When Ca3C3Te (P-6m2) is calculated with r2SCAN, the ΔEf is -0.63 eV per atom.
We ran HSE06 on monoclinic C₁₆H₉ClF₃N₃O₂ (Pc) and found that its computed Eg^dir is 3.99 eV and its computed electronic band gap Eg with SOC included is 3.99 eV.